Simulation summary

La2Na4Br9 (P-3c1) / r2SCAN+rVV10 / average QTAIM atomic volume of Na 9.6 Å3 / average QTAIM atomic volume of La 23.8 Å3 / average QTAIM atomic volume of Br 42.7 Å3
Co2PaO4 (Imma) / r2SCAN+U / spin contribution to the total magnetic moment with SOC 5.00 μB per formula unit
RbNdS2 (0001) on top of SnS2 (0001) / r2SCAN+rVV10 / ideal work of separation (W_sep) 0.283 J m⁻² / shortest nearest-neighbor distance across the interface 3.29 Å / interface dipole potential step ΔV -3.02 eV
Ir4FeSr2Ge3 (P-4m2), uniaxially strained by +1.5% along [110] / PBEsol / mean density of states in a window of roughly ±0.2 eV centred on EF 0.572 states/eV per atom / spin polarization ratio near the Fermi energy -33.32 % / maximum atom-resolved spin moment 2.725 μ_B / strain energy per atom 1.805 meV/atom / tension-positive uniaxial stress 2.184 GPa
Ba2B10O17 (P-1) / HSE06 (remark: it relaxed far from the starting structure) / theoretical energy band gap 7.5 eV
KSe2I4 (P1) / r2SCAN+rVV10 / energy above the ground-state hull 52 meV/atom / cohesive energy of the solid 2.18 eV per atom / ρ 4.16 g/cm^3 / formation energy per atom including spin-orbit coupling -0.439 eV per atom
NbCa3O6 (P2_1/c) / HSE06 / theoretical minimum direct energy gap 0.16 eV
InRb3P2 (P-1) / r2SCAN+rVV10 / average volume per atom 34 A^3/atom
Pd6Pt5In (Cmmm) / r2SCAN / ΔHf -0.2 eV per atom
Pd3La3Ge (Imm2) / RPA on RPBE's orbitals, for r2SCAN's lowest face / E_surf (RPA) 0.92 J m⁻²
AuK2RbO2 (Pnnm) / r2SCAN / C11 35.1 GPa / C12 22.2 GPa / C13 20.4 GPa / C22 28.2 GPa / C23 19.9 GPa / C33 49.8 GPa
Nb2Se3Te (P-6m2) / HSE06+D3(BJ) / mean density of states in a window of roughly ±0.4 eV centred on EF 0.670 states/eV per atom
BiTe2S (Cmcm) / r2SCAN+rVV10 / current spin polarization P (majority minus minority) 0.00 % / rms Fermi velocity 11.61 10⁵ m/s / minimum plasma energy ħω_p over all directions 0.68 eV / resistivity scaling figure of merit ρ0 × λ 18.2 10⁻¹⁶ Ω m² / resistivity–mean free path product along the most favorable axis 11.4 10⁻¹⁶ Ω m² / plasma energy along the a direction 7.06 eV
Ho2Se3 (Fddd), evaluated at temperature T = 600 K / r2SCAN+rVV10 / frequency ω at which the normalized cumulative κL of 100 nm grains reaches 50% 38 cm^-1 / frequency ω at which the normalized cumulative κL of 100 nm grains reaches 90% 90 cm^-1
Mo3Bi10O24 (C2), point defect Cl_O, 4c (0.18, 0.14, 0.84) / r2SCAN with HSE06 band edges (remark: further charges may be stable) / emission linewidth at 300 K for hole capture by the 0 charge state 0.59 eV
K2NiF4-type NiPr2O4 / r2SCAN+U / ΔHf -2.9 eV per atom
BaGeSiS4 (P21/m), K on Ba's site, in the growth that favours it most / r2SCAN+rVV10 with HSE06 band edges (remark: further charges may be stable) / energy of defect formation with the Fermi level at the gap centre 0.03 eV
La2Sn5 on GaAs(001) / r2SCAN with HSE06 band edges (remark: this method failed its lab check) / Schottky barrier Φn 0.40 eV / Schottky barrier Φp 0.83 eV
Sn5F12 (P21/c) / r2SCAN / hole effective mass mh* at 6° to the [10−1] axis 1.5 m0 / hole effective mass mh* at 12° to the [101] axis 3.6 m0 / hole effective mass along b 17 m0
Ag2NiLa3 (P4/mmm) / r2SCAN / lowest Γ-point phonon frequency excluding acoustic modes (imaginary reported as negative) 26.37 cm^-1
CrHf2N3 (Immm), (001)-plane biaxial strain: -1.5% / OFR2 / net magnetic moment μ 0.4 μB per atom
Bi2LaO4I (P4/mmm) / r2SCAN / La root mean square displacement (1D RMSD) at 298 K 0.080 Å / Bi root mean square displacement (1D RMSD) at 298 K 0.082 Å / O root mean square displacement (1D RMSD) at 298 K 0.091 Å / I root mean square displacement (1D RMSD) at 298 K 0.123 Å
PuAgRbCl5 (C2/c) / r2SCAN+rVV10 / net magnetic moment μ 0.6 μB per atom
CoFeTa4(100) surface (I422), 12.1 Å thin film / EAM (force field) / surface energy 2.5 J m⁻²